Simulation summary

Calculations on W2IrB2 (tungsten iridium boride) (space group No. 58) with r2SCAN meta-GGA yield a cell volume V (20 atoms) of 224.8 Å³.
Calculations on GeNb4Se8 (space group R3m) with r2SCAN+rVV10 yield a cell volume V (hexagonal axes) of 866.2 Å³ and a number of atoms in the cell of 39.